HISS gives Lu2Zn4ThO4S5 (space group I-4m2, tetragonal) a calculated band gap by HISS of 4.17 eV and a calculated excess of the least direct gap over the band gap by HISS of 0.00 eV.